CdF$_{6}$Sn$_{2}$ (space group P$\bar{1}$, no. 2); r²SCAN+rVV10; energy above hull: 3 meV/atom; cohesive energy: 3.98 eV/atom; density: 5.44 g/cm³; formation energy with spin-orbit coupling: -2.463 eV/atom